Computed values

[r2SCAN meta-GGA] Cu2CoTe3 in C2/m: occupation n_3d per Cu atom = 9.7, centre of gravity of the occupied Cu 3d states with respect to the Fermi energy = -3.11 eV, occupation n_3d per Co atom = 7.9, centre of gravity of the occupied Co 3d states with respect to the Fermi energy = -1.77 eV, occupation n_5s per Te atom = 1.8, centre of gravity of the occupied Te 5s states with respect to the Fermi energy = -11.83 eV